Computed values

Task: estimate the HSE06+BSE result for H₆NaRuY in #216 (-2.4% equibiaxial strain in (111)).
Answer: lowest bright exciton energy 3.605 eV and RI at 589 nm (incl. excitons) 2.380

Task: estimate the HSE06+BSE result for CsIO₆Pt in #149.
Answer: lowest bright exciton energy 2.879 eV